DFT results

| Compound | Space group | Functional | Unit cell volume (20 atoms) [Å³] | Volume per atom [Å³] |
|---|---|---|---|---|
| ZnKCl3 | #36 | rVV10 | 580.8 | 29.04 |